Simulation summary

| crystal | symmetry | method | result |
|---|---|---|---|
| KPtO6I | P312 | r²SCAN+D3(BJ)-ATM | conventional cell volume 138.2 Å³; number of formula units Z 1 |
| HfGeO4 | P-4m2 | PBEsol | unit cell volume (6 atoms) 62.22 Å³ |
| ThNCl | P4/nmm | r2SCAN | cell volume V (6 atoms) 117.2 Å³ |
| Ta2La3N6 | I4/mmm | r2SCAN | unit-cell volume (Z = 2) 334.2 Å³ |
| Al4Ga3InAs8 | C2 | r2SCAN | volume of the unit cell 751.4 Å³; number of formula units Z 2 |
| NbHfSr2O6 | Pmmm | r2SCAN | volume of the conventional unit cell 135.1 Å³; number of formula units Z 1; volume per atom 13.51 Å³ |
| In4GeP2S | I-42m | mBEEF | volume of the unit cell 430.7 Å³; number of formula units Z 2; volume per atom 26.92 Å³ |
| V3Al2Na3O12 | Ia-3d | r2SCAN | unit cell volume (Z = 8) 1770 Å³ |
| V2MnBaK2O8 | P-3m1 | PET-OMat-S (machine-learned potential) | unit cell volume 219.0 Å³; number of atoms in the cell 14 |
| Sn3MgO4 | I4mm | PBE+D3(BJ) | volume of the unit cell 270.3 Å³; number of formula units Z 2 |
| Au3AlO6 | C2/m | PBEsol | unit cell volume 247.9 Å³; number of atoms in the cell 20 |
| Ba4CuAuSi6 | Fmm2 | r2SCAN | unit cell volume (Z = 4) 1237 Å³ |